First-principles data

formula	symmetry	system	theory	result
defect chalcopyrite CoGa2S4	-	-	r2SCAN and PBEsol+U	C11 73.1 GPa; C12 37.2 GPa; C13 39.2 GPa; C33 81.2 GPa; C44 43.4 GPa; C66 44.9 GPa
TiMo3 (110) surface	Fm-3m	6.6 Å film	LDA	density of states within about 0.2 eV of the Fermi energy 1.206 states/eV per atom